Calculated properties

When Hf3NiIr2ZnGa2 in Amm2 is calculated with r2SCAN meta-GGA, the average Bader charge of Hf is 1.72 e, the average Bader charge of Ni is -0.90 e, the average Bader charge of Ir is -1.98 e, the average Bader charge of Zn is -0.14 e and the average Bader charge of Ga is -0.07 e.

We ran r2SCAN meta-GGA on Al3Ge3Sc in R-3 and found that its average Bader charge of Sc is 1.60 e, its average Bader charge of Al is 1.77 e and its average Bader charge of Ge is -2.31 e.

We ran r2SCAN meta-GGA on Al7Ca3Pt4 in C2/m and found that its average Bader charge of Ca is 1.37 e, its average Bader charge of Pt is -3.35 e and its average Bader charge of Al is 1.33 e.

When Ag2F8P in P-3m1 is calculated with r2SCAN meta-GGA, the average Bader charge of Ag is 1.10 e, the average Bader charge of P is 4.00 e and the average Bader charge of F is -0.78 e.